{"compound": "CaZr5O11", "space_group": "Cmcm", "method": "harmonic phonons in HSE06 (as a correction to r2SCAN's)", "upper-to-lower edge frequency ratio of the lowest phonon band gap (HSE06, 1 if no gap)": 1, "HSE06 zero-point energy [meV atom⁻¹]": 64.9, "lattice vibrational entropy at 298 K from HSE06 harmonic phonons [J/(mol K)]": 342, "HSE06 harmonic constant-volume heat capacity C_V at 298 K [J/(mol K)]": 328}
{"compound": "Cs2CoRhS4", "space_group": "Imm2", "method": "PBEsol+DMFT", "electronic specific heat coefficient [mJ/(mol K²)]": 40.856}
{"compound": "amorphous Si50N39H11 at 2.552 g/cm³", "method": "r2SCAN+rVV10", "remark": "a learned potential made the glass", "lattice vibrational entropy at 300 K [k_B per atom]": 1.40, "zero-point vibrational energy [meV atom⁻¹]": 112}
{"compound": "B2 LuZn", "method": "PET-OMAD-S (machine-learned potential)", "average linear CTE at 300 K [ppm/°C]": 13.87, "mean Gruneisen parameter ⟨γ⟩ (300 K)": 1.520, "C_p at 300 K [J/(mol K)]": 49.70, "S_298.15 [J/(mol K)]": 89.14}
{"compound": "c-boron nitride (BN)", "method": "r²SCAN", "vib. entropy (50 K) [J/(mol K)]": 0.0, "vib. entropy (100 K) [J/(mol K)]": 0.2, "vib. entropy (200 K) [J/(mol K)]": 2.2, "vib. entropy (298 K) [J/(mol K)]": 6.4, "vib. entropy (600 K) [J/(mol K)]": 24.6, "vib. entropy (1000 K) [J/(mol K)]": 45.0, "expt.": "BN (phase not stated): standard entropy 14.79 J/(mol K) (298 K)"}
{"compound": "BaPd5", "space_group": "P6/mmm", "method": "r²SCAN", "hull distance [meV atom⁻¹]": 0.0, "cohesive energy E_c [eV per atom]": 4.12, "density of states at the Fermi level [per eV per atom]": 0.91, "band-structure Sommerfeld coefficient γ_band [mJ/(mol K²)]": 12.84, "density ρ [g/cm3]": 9.58, "expt.": "density 9.66 g/cm³ (CaCu5 type, X-ray density, X-ray powder diffraction)"}
{"compound": "MgTiNiCu", "space_group": "F-43m", "method": "r²SCAN", "hull distance [meV atom⁻¹]": 95, "cohesive energy E_c [eV per atom]": 3.90, "density of states at the Fermi level [per eV per atom]": 0.79, "band-structure Sommerfeld coefficient γ_band [mJ/(mol K²)]": 7.48, "density ρ [g/cm3]": 5.83}
{"compound": "CrIr3", "space_group": "Pm-3m", "system": "uniaxial strain ε = +1.5% along [111]", "method": "PBEsol+DMFT", "electronic specific heat coefficient [mJ/(mol K²)]": 18.632}
{"compound": "MgYPdCu", "space_group": "F-43m", "method": "r²SCAN", "frequency of the lowest Γ-point optical mode (negative values denote imaginary frequencies) [cm⁻¹]": 79.41, "average linear CTE at 300 K [ppm/°C]": 17.02, "mean Gruneisen parameter ⟨γ⟩ (300 K)": 1.985, "C_p at 300 K [J/(mol K)]": 100.36, "S_298.15 [J/(mol K)]": 163.48}
{"compound": "Zr3NiN", "space_group": "Cmcm", "method": "PBEsol+DMFT", "electronic specific heat coefficient [mJ/(mol K²)]": 6.245}
{"compound": "Mg7IrPt2", "space_group": "P3m1", "method": "r²SCAN", "hull distance [meV atom⁻¹]": 61, "cohesive energy E_c [eV per atom]": 3.57, "density of states at the Fermi level [per eV per atom]": 0.32, "band-structure Sommerfeld coefficient γ_band [mJ/(mol K²)]": 7.4, "density ρ [g/cm3]": 6.63, "E_form (SOC) [eV per atom]": -0.496}
{"compound": "Ni6IrPt", "space_group": "P4/mmm", "method": "PBEsol+DMFT", "electronic specific heat coefficient [mJ/(mol K²)]": 66.040}
{"compound": "Zr2IrAl3", "space_group": "R-3m", "method": "r²SCAN", "hull distance [meV atom⁻¹]": 20, "cohesive energy E_c [eV per atom]": 5.71, "density of states at the Fermi level [per eV per atom]": 0.51, "band-structure Sommerfeld coefficient γ_band [mJ/(mol K²)]": 7.20, "density ρ [g/cm3]": 7.41, "E_form (SOC) [eV per atom]": -0.829}
{"compound": "Ti6W5Al", "space_group": "Immm", "system": "uniaxial strain ε = +1.5% along [100]", "method": "PBEsol+DMFT", "electronic specific heat coefficient [mJ/(mol K²)]": 29.92}
{"compound": "Pt4CoNi", "space_group": "P4/nmm", "system": "periodic 2/2 multilayer", "method": "PBEsol+DMFT", "electronic specific heat coefficient [mJ/(mol K²)]": 69.72}
{"compound": "YMnInSe3", "space_group": "P21/m", "method": "r2SCAN+rVV10", "vib. entropy (50 K) [J/(mol K)]": 46.8, "vib. entropy (100 K) [J/(mol K)]": 109.2, "vib. entropy (200 K) [J/(mol K)]": 197.4, "vib. entropy (298 K) [J/(mol K)]": 253.8, "vib. entropy (600 K) [J/(mol K)]": 356.4, "vib. entropy (1000 K) [J/(mol K)]": 432.6}